Simulation summary

YbFe2Si2 (I4/mmm) by r2SCAN meta-GGA => unit cell volume 152.8 Å³, number of atoms in the cell 10
PbZnVO₄(OH) (Pnma, orthorhombic) by r2SCAN meta-GGA => unit-cell volume (36 atoms) 432.7 Å³
RuPdSi2 (Fm-3m) by SCAN => volume of the conventional unit cell (16 atoms) 207.3 Å³
CsTlAg₂Se₂ (P-3m1, trigonal) by r2SCAN+rVV10 => conventional cell volume (Z = 1) 170.2 Å³
Sb₂S₃ (R-3m, rhombohedral) by PBE+D3 => volume of the conventional unit cell (hexagonal axes, Z = 3) 367.0 Å³
NbBi2 (I4/mcm) by r2SCAN+rVV10 => volume of the unit cell 292.2 Å³, number of formula units Z 4
AlIn₃B₂P₂As₄ (C2, monoclinic) by MACE-MPA-0+D3(BJ) (machine-learned potential) => unit cell volume 515.8 Å³, number of formula units Z 2
IrHf2NbO8 (Cmm2) by MACE-MPA-0 (machine-learned potential) => volume of the unit cell (24 atoms) 295.4 Å³
ZrN (P-6m2, hexagonal) by DFT (PBEsol) => cell volume V (Z = 1) 24.17 Å³
WSb₂F (C2/m, monoclinic) by r2SCAN+rVV10 => volume of the conventional unit cell 2158 Å³, number of atoms in the cell 96
WCu₂Ni (Pmmm, orthorhombic) by SOGGA => cell volume (Z = 1) 48.58 Å³
Pd₃TeSe₅ (R3, rhombohedral) by DFT (PBEsol) => cell volume V (hexagonal axes, 27 atoms) 540.0 Å³
YFeSi₂ (P2₁/m, monoclinic) by r2SCAN meta-GGA => unit cell volume (Z = 2) 129.7 Å³
Sc5AsSe4 (Immm) by DFT (PBEsol) => unit cell volume 393.5 Å³, number of formula units Z 2
BaSrLuAsO6 (F-43m) by MACE-MPA-0 (machine-learned potential) => unit cell volume (40 atoms) 534.5 Å³, volume per atom 13.36 Å³
Ni2ZrTiO6 (R3) by r2SCAN meta-GGA => unit cell volume (hexagonal axes, 30 atoms) 319.1 Å³
Mn₄Ga₂CN (P-3m1, trigonal) by r2SCAN meta-GGA => volume of the conventional unit cell (Z = 1) 94.08 Å³
InCl (P6₃/mmc, hexagonal) by DFT-LDA => volume of the conventional unit cell (4 atoms) 144.2 Å³
La6Sn3O2 (I4/mmm) by r2SCAN meta-GGA => unit-cell volume (Z = 2) 643.9 Å³, volume per atom 29.27 Å³
MoP (P6₃/mmc, hexagonal) by PET-OMat-S (machine-learned potential) => unit cell volume (Z = 2) 58.10 Å³
MgZn3O4 (Amm2) by PBE+D3(BJ) => volume of the conventional unit cell 201.9 Å³, number of atoms in the cell 16
LiMgCuSn (F-43m, cubic) by DFT (PBEsol) => unit-cell volume (16 atoms) 260.8 Å³, volume per atom 16.30 Å³
BiB2Se6 (P-1) by r2SCAN+rVV10 => unit cell volume 479.3 Å³, number of atoms in the cell 18
Ba₂CuCoN₂ (Pbcm, orthorhombic) by r2SCAN meta-GGA => cell volume V 968.6 Å³, number of atoms in the cell 48
Ba₃ScSb₂O₉ (P-3m1, trigonal) by r2SCAN meta-GGA => unit-cell volume 215.2 Å³, number of formula units Z 1
NbTcB3 (Cmcm) by r2SCAN meta-GGA => volume of the conventional unit cell (Z = 4) 190.2 Å³, volume per atom 9.510 Å³
LaAgAl (C2/m, monoclinic) by r2SCAN meta-GGA => unit cell volume (Z = 4) 292.3 Å³
Rh₄Ti₃Al (Im-3m, cubic) by DFT (PBEsol) => unit cell volume (16 atoms) 227.9 Å³, volume per atom 14.24 Å³
TlAgTe₂ (I-4m2, tetragonal) by r2SCAN meta-GGA => conventional cell volume 263.4 Å³, number of atoms in the cell 8
GaAlPSb (P3m1, trigonal) by DFT-LDA => cell volume V 95.33 Å³, number of atoms in the cell 4, volume per atom 23.83 Å³
Sr₂Tl₃Bi₅ (Cmmm, orthorhombic) by r2SCAN meta-GGA => volume of the unit cell 643.8 Å³, number of atoms in the cell 20
Cs₄CdTe₃ (P2₁3, cubic) by r2SCAN+rVV10 => unit-cell volume (32 atoms) 1547 Å³